Calculations on CuWS₄ [P2/c] with DFT (r2SCAN) yield a near-Fermi-level density of states (DOS, window half-width ≈ 0.4 eV) of 0.475 states/eV per atom.